DFT results

[PET-OMAD, anharmonic (SCPH) (on a structure that the potential relaxed and DFT didn't)] AgPbI3 in No. 161, temperature: 300: lowest static phonon frequency in the supercell at room temperature (SCPH, machine-learned potential) = 11 cm⁻¹, lowest cell-doubling ω_static (SCPH, 300 K, MLIP) = 16 cm⁻¹, static-limit frequency of the softest q = 0 optical phonon (if polar) at room temperature from SCPH with a machine-learned force field = 20 cm⁻¹, lattice anharmonicity σ from SCPH calculations at room temperature with a machine-learned force field = 0.51, SCPH phonon free energy at room temperature using a machine learning interatomic potential = -105.2 meV/atom, lowest temperature of dynamical stability from SCPH with an MLIP = 0.0 K
[PET-OMAD, anharmonic (SCPH) (on a structure that the potential relaxed and DFT didn't)] Ag2CaHgF6 in R-3, temperature: 300: lowest static phonon frequency in the supercell at room temperature (SCPH, machine-learned potential) = -3 cm⁻¹, lowest cell-doubling ω_static (SCPH, 300 K, MLIP) = 14 cm⁻¹, static-limit frequency of the softest q = 0 optical phonon (if polar) at room temperature from SCPH with a machine-learned force field = 6 cm⁻¹, lattice anharmonicity σ from SCPH calculations at room temperature with a machine-learned force field = 0.49, SCPH phonon free energy at room temperature using a machine learning interatomic potential = -36.9 meV/atom
[PET-MAD, anharmonic (SCPH), on a structure that the potential relaxed and DFT didn't] RbSiBO4 in F-43m, temperature: 300: lowest static phonon frequency in the supercell at room temperature (SCPH, machine-learned potential) = 80 cm⁻¹, lowest cell-doubling ω_static (SCPH, 300 K, MLIP) = 90 cm⁻¹, lattice anharmonicity σ from SCPH calculations at room temperature with a machine-learned force field = 0.21, SCPH phonon free energy at room temperature using a machine learning interatomic potential = 72.6 meV/atom, lowest temperature of dynamical stability from SCPH with an MLIP = 0.0 K
[PET-MAD, anharmonic (SCPH) (on a structure that the potential relaxed and DFT didn't)] HgCd3P2I2 in P21, temperature: 300: lowest static phonon frequency in the supercell at room temperature (SCPH, machine-learned potential) = 19 cm⁻¹, lowest cell-doubling ω_static (SCPH, 300 K, MLIP) = 19 cm⁻¹, static-limit frequency of the softest q = 0 optical phonon (if polar) at room temperature from SCPH with a machine-learned force field = 23 cm⁻¹, lattice anharmonicity σ from SCPH calculations at room temperature with a machine-learned force field = 0.29, SCPH phonon free energy at room temperature using a machine learning interatomic potential = -61.8 meV/atom, lowest temperature of dynamical stability from SCPH with an MLIP = 0.0 K